First-principles data

Ba2Mg2AsPH2 [P31m, No. 157] by PET-MAD-S 1.6 (machine-learned potential) => cell volume (24 atoms) 528.7 Å³
NaRhS2 [R-3m, No. 166] by PET-MAD-S 1.6 (machine-learned potential) => cell volume (hexagonal axes, 12 atoms) 211.1 Å³, volume per atom 17.59 Å³
MnFeP2 [Pmn21] by r2SCAN => cell volume (8 atoms) 97.04 Å³
RbBiF4 [R-3m] by r2SCAN => cell volume (hexagonal axes, Z = 3) 329.2 Å³
BaPdTe2 [Cmcm, No. 63] by optB86b-vdW => cell volume 531.8 Å³, number of atoms in the cell 16
2H-LiNbS2 [P63/mmc, No. 194] by rev-vdW-DF2 => cell volume 127.1 Å³, number of formula units Z 2
FeSi2 [Cmce] by r²SCAN+rVV10 => cell volume 582.7 Å³, number of formula units Z 16
Ba2TiSnO6 [Fm-3m, No. 225] by r²SCANh => cell volume 531.2 Å³, number of formula units Z 4
MgAgAs-type LuPtSb by r2SCAN => cell volume 273.8 Å³, number of atoms in the cell 12, volume per atom 22.82 Å³
Ga2BAs3O12 [P63/m, No. 176] by r²SCANh => cell volume (36 atoms) 432.4 Å³, volume per atom 12.01 Å³
YCuI4 [C2/m] by r²SCAN+D4 => cell volume 887.8 Å³, number of atoms in the cell 24, volume per atom 36.99 Å³
beta-tridymite SiO2 [P63/mmc, No. 194] by PET-MAD-S 1.6 (machine-learned potential) => cell volume (12 atoms) 202.7 Å³, volume per atom 16.89 Å³
GdMg8Rh [P4/m, No. 83] by r2SCAN => cell volume 219.6 Å³, number of atoms in the cell 10, volume per atom 21.96 Å³
Ca12La [I4/m] by PBE => cell volume 1091 Å³, number of formula units Z 2, volume per atom 41.95 Å³
Cs2Si(OH)6 [R-3, No. 148] by r2SCAN => cell volume (hexagonal axes, 45 atoms) 564.3 Å³, volume per atom 12.54 Å³
Pb2ZnSSe2 [Imm2, No. 44] by LDA => cell volume (12 atoms) 277.1 Å³
CsKMgPb [Amm2, No. 38] by PET-OMAD-S (machine-learned potential) => cell volume 694.2 Å³, number of atoms in the cell 16
BaCaPb [Pnma, No. 62] by r2SCAN => cell volume (12 atoms) 467.2 Å³
MnFe7 [Cmmm] by MEAM (force field) => cell volume (Z = 2) 188.7 Å³, volume per atom 11.80 Å³
V2MoMn [F-43m] by PBEsol => cell volume (16 atoms) 203.9 Å³
KNaCaSn [P4/nmm, No. 129] by r²SCANh => cell volume 250.6 Å³, number of formula units Z 2
YCdAl4 [F-43m, No. 216] by mBEEF => cell volume 473.7 Å³, number of atoms in the cell 24
Ir2Au2Ga3Al3 [Pm, No. 6] by LDA => cell volume 161.0 Å³, number of formula units Z 1
Th4BC2 [I4/mmm, No. 139] by r2SCAN => cell volume (14 atoms) 298.1 Å³
L12 ScRh3 by r2SCAN => cell volume (Z = 1) 59.16 Å³
Co2S3 [R-3c] by r²SCAN+rVV10 => cell volume (hexagonal axes) 414.6 Å³, number of atoms in the cell 30, volume per atom 13.82 Å³
Pb2TiMoO6 [Fm-3m, No. 225] by SevenNet-l3i5 (machine-learned potential) => cell volume (40 atoms) 521.5 Å³
Sb2Se2Te [Cm, No. 8] by r²SCAN+D3(BJ) => cell volume 288.3 Å³, number of atoms in the cell 10
Ta2SbO7 [R-3] by r²SCAN+rVV10 => cell volume (hexagonal axes, Z = 3) 389.1 Å³, volume per atom 12.97 Å³
Co2TiIn [Fm-3m, No. 225] by PBEsol => cell volume 214.9 Å³, number of atoms in the cell 16, volume per atom 13.43 Å³
Mg2V2IBr7 [Cm] by rVV10 (remark: not the ground state) => cell volume 656.2 Å³, number of atoms in the cell 24
elpasolite-type K2NaGaF6 by r2SCAN => cell volume 554.0 Å³, number of atoms in the cell 40